First-principles data

crystal, symmetry, functional, result
BiCdSb, "C2/m, no. 12", r2SCAN+rVV10, field gradient Vzz (Sb) 3.51 ×10²¹ V/m²; field gradient's asymmetry (Sb) 0.92; quadrupole coupling size (Sb) 46.1 MHz; highest NQR line (Sb) 12.4 MHz
LaRbCs₂F₆, "P2₁/c, no. 14", r2SCAN, field gradient Vzz (Cs) -4.52 ×10²¹ V/m²; field gradient's asymmetry (Cs) 0.41; quadrupole coupling size (Cs) 0.375 MHz; highest NQR line (Cs) 0.079 MHz; field gradient Vzz (Rb) -1.35 ×10²¹ V/m²; field gradient's asymmetry (Rb) 0.56
ScZnAgCl₆, "P3̄1c, no. 163", r2SCAN, field gradient Vzz (Sc) 0.37 ×10²¹ V/m²; field gradient's asymmetry (Sc) 0.00; quadrupole coupling size (Sc) 1.97 MHz; highest NQR line (Sc) 0.421 MHz; field gradient Vzz (Cl) -8.51 ×10²¹ V/m²; field gradient's asymmetry (Cl) 0.36
ZrIn₂F₆, "P3̄m1, no. 164", r2SCAN+rVV10, field gradient Vzz (In) -9.34 ×10²¹ V/m²; field gradient's asymmetry (In) 0.00; quadrupole coupling size (In) 174 MHz; highest NQR line (In) 29.1 MHz; field gradient Vzz (Zr) -1.42 ×10²¹ V/m²; field gradient's asymmetry (Zr) 0.00
Sr3EuIrO6, R-3c, r2SCAN, field gradient Vzz (Sr) -4.78 ×10²¹ V/m²; field gradient's asymmetry (Sr) 0.79; quadrupole coupling size (Sr) 35.3 MHz; highest NQR line (Sr) 5.57 MHz; field gradient Vzz (O) 8.79 ×10²¹ V/m²; field gradient's asymmetry (O) 0.16
In₃Nb₂Ta₄C₃, "C2/c, no. 15", r2SCAN, field gradient Vzz (Nb) 4.12 ×10²¹ V/m²; field gradient's asymmetry (Nb) 0.11; quadrupole coupling size (Nb) 31.9 MHz; highest NQR line (Nb) 5.31 MHz
Sn₄Ir₄Ba₃, "I4̄3m, no. 217", r2SCAN, field gradient Vzz (Ba) -26.2 ×10²¹ V/m²; field gradient's asymmetry (Ba) 0.00; quadrupole coupling size (Ba) 150 MHz; highest NQR line (Ba) 74.9 MHz; field gradient Vzz (Sn) -16.9 ×10²¹ V/m²; field gradient's asymmetry (Sn) 0.00
AlPt₃KO₈, "Cm, no. 8", r2SCAN, field gradient Vzz (K) 3.03 ×10²¹ V/m²; field gradient's asymmetry (K) 0.37; quadrupole coupling size (K) 4.42 MHz; highest NQR line (K) 2.26 MHz; field gradient Vzz (Al) 1.11 ×10²¹ V/m²; field gradient's asymmetry (Al) 0.65
GaLaSrGe, "Amm2, no. 38", r2SCAN, field gradient Vzz (Ge) -6.26 ×10²¹ V/m²; field gradient's asymmetry (Ge) 0.34; quadrupole coupling size (Ge) 29.7 MHz; highest NQR line (Ge) 4.90 MHz
NiCuSe₃, "C2/m, no. 12", r2SCAN, field gradient Vzz (Cu) -2.42 ×10²¹ V/m²; field gradient's asymmetry (Cu) 0.71; quadrupole coupling size (Cu) 12.9 MHz; highest NQR line (Cu) 6.96 MHz; field gradient Vzz (Ni) 1.48 ×10²¹ V/m²; field gradient's asymmetry (Ni) 0.55
AgAlS₂O₈, "C2/m, no. 12", r2SCAN, field gradient Vzz (S) -3.23 ×10²¹ V/m²; field gradient's asymmetry (S) 0.31; quadrupole coupling size (S) 5.41 MHz; highest NQR line (S) 2.75 MHz
La14YAl, P4/mmm, r2SCAN, field gradient Vzz (Al) -0.41 ×10²¹ V/m²; field gradient's asymmetry (Al) 0.00; quadrupole coupling size (Al) 1.44 MHz; highest NQR line (Al) 0.433 MHz
NdAgAs2, P4/nmm, r2SCAN, field gradient Vzz (Ag) 0.27 ×10²¹ V/m²; field gradient's asymmetry (Ag) 0.00
ScCuBaS₃, "Cmcm, no. 63", r2SCAN, field gradient Vzz (Ba) 4.53 ×10²¹ V/m²; field gradient's asymmetry (Ba) 0.75; quadrupole coupling size (Ba) 25.9 MHz; highest NQR line (Ba) 14.1 MHz; field gradient Vzz (Cu) -0.83 ×10²¹ V/m²; field gradient's asymmetry (Cu) 0.36
URb₂Sb₃O₁₂, "R3̄m, no. 166", r2SCAN, field gradient Vzz (Rb) -0.01 ×10²¹ V/m²; field gradient Vzz (Sb) 4.37 ×10²¹ V/m²; field gradient's asymmetry (Sb) 0.41; quadrupole coupling size (Sb) 57.4 MHz; highest NQR line (Sb) 16.7 MHz
12R-lead iodide, -, r2SCAN+rVV10, field gradient Vzz (Pb) 1.43 ×10²¹ V/m²; field gradient's asymmetry (Pb) 0.00
SrZnSe₂O₆, "P2₁/c, no. 14", r2SCAN, field gradient Vzz (Sr) -2.80 ×10²¹ V/m²; field gradient's asymmetry (Sr) 0.37; quadrupole coupling size (Sr) 20.6 MHz; highest NQR line (Sr) 3.40 MHz; field gradient Vzz (Zn) -4.21 ×10²¹ V/m²; field gradient's asymmetry (Zn) 0.94
Rh₅MgY₂B₂, "P4/mbm, no. 127", r2SCAN, field gradient Vzz (B) 0.33 ×10²¹ V/m²; field gradient's asymmetry (B) 0.44; quadrupole coupling size (B) 0.324 MHz; highest NQR line (B) 0.167 MHz
RhNdSi₃, "I4mm, no. 107", r2SCAN, field gradient Vzz (Rh) -3.36 ×10²¹ V/m²; field gradient's asymmetry (Rh) 0.00
HgAg₆F₁₂, "R3̄, no. 148", r2SCAN, field gradient Vzz (Ag) -8.53 ×10²¹ V/m²
CrCoRbTe₃, "P2₁/m, no. 11", r2SCAN+rVV10, field gradient Vzz (Rb) -3.18 ×10²¹ V/m²; field gradient's asymmetry (Rb) 0.62; quadrupole coupling size (Rb) 10.3 MHz; highest NQR line (Rb) 5.46 MHz; field gradient Vzz (Co) 2.88 ×10²¹ V/m²; field gradient's asymmetry (Co) 0.43
TaTl₂KSe₄, "I4̄2m, no. 121", r2SCAN+rVV10, field gradient Vzz (K) -2.14 ×10²¹ V/m²; field gradient's asymmetry (K) 0.00; quadrupole coupling size (K) 3.11 MHz; highest NQR line (K) 1.56 MHz; field gradient Vzz (Tl) -13.1 ×10²¹ V/m²; field gradient's asymmetry (Tl) 0.14
PtLa₂BaO₅, "P4/mbm, no. 127", r2SCAN, field gradient Vzz (Ba) -4.58 ×10²¹ V/m²; field gradient's asymmetry (Ba) 0.00; quadrupole coupling size (Ba) 26.1 MHz; highest NQR line (Ba) 13.1 MHz; field gradient Vzz (La) 8.50 ×10²¹ V/m²; field gradient's asymmetry (La) 0.30
TlBiS₂O₈, "R3̄, no. 148", r2SCAN, field gradient Vzz (Tl) 4.96 ×10²¹ V/m²; field gradient's asymmetry (Tl) 0.00; field gradient Vzz (Bi) -2.89 ×10²¹ V/m²; field gradient's asymmetry (Bi) 0.00; quadrupole coupling size (Bi) 29.5 MHz; highest NQR line (Bi) 4.92 MHz
Ta₆InCl₁₈, "R3̄, no. 148", r2SCAN, field gradient Vzz (In) -0.45 ×10²¹ V/m²; field gradient's asymmetry (In) 0.00; quadrupole coupling size (In) 8.33 MHz; highest NQR line (In) 1.39 MHz; field gradient Vzz (Ta) -13.0 ×10²¹ V/m²; field gradient's asymmetry (Ta) 0.05
PtCoLa₄, "C2/c, no. 15", r2SCAN, field gradient Vzz (Co) 14.9 ×10²¹ V/m²; field gradient's asymmetry (Co) 0.22; quadrupole coupling size (Co) 151 MHz; highest NQR line (Co) 32.2 MHz
β-FeKSiO₄, -, r2SCAN+U, field gradient Vzz (Si) 0.42 ×10²¹ V/m²; field gradient's asymmetry (Si) 0.00
FeMnCoO₄, "P4₁22, no. 91", r2SCAN+U, field gradient Vzz (Co) -2.15 ×10²¹ V/m²; field gradient's asymmetry (Co) 0.68; quadrupole coupling size (Co) 21.9 MHz; highest NQR line (Co) 4.46 MHz; field gradient Vzz (Mn) -4.24 ×10²¹ V/m²; field gradient's asymmetry (Mn) 0.32
MnKGeF₅, "C2/c, no. 15", r2SCAN+U, field gradient Vzz (K) 2.01 ×10²¹ V/m²; field gradient's asymmetry (K) 0.77; quadrupole coupling size (K) 2.93 MHz; highest NQR line (K) 1.60 MHz; field gradient Vzz (Mn) 3.87 ×10²¹ V/m²; field gradient's asymmetry (Mn) 0.59
Na3GaB4O9, P21/m, r2SCAN, field gradient Vzz (Ga) 3.06 ×10²¹ V/m²; field gradient's asymmetry (Ga) 0.83; quadrupole coupling size (Ga) 12.6 MHz; highest NQR line (Ga) 7.01 MHz
C₁₄H₁₇BrCl₂N₂S, "P1̄, no. 2", r2SCAN+rVV10, field gradient Vzz (S) 18.6 ×10²¹ V/m²; field gradient's asymmetry (S) 0.76; quadrupole coupling size (S) 31.2 MHz; highest NQR line (S) 17.0 MHz
CdRh₃Zr₂, "P3̄m1, no. 164", r2SCAN, field gradient Vzz (Zr) 2.94 ×10²¹ V/m²; field gradient's asymmetry (Zr) 0.00; quadrupole coupling size (Zr) 12.5 MHz; highest NQR line (Zr) 3.75 MHz; field gradient Vzz (Cd) -3.84 ×10²¹ V/m²; field gradient's asymmetry (Cd) 0.00